| Compound | Space group | Method | Lowest magnon velocity [km/s] |
|---|---|---|---|
| Sr7Mn4O15 | P21/c | DFT (r2SCAN) | 3.7 |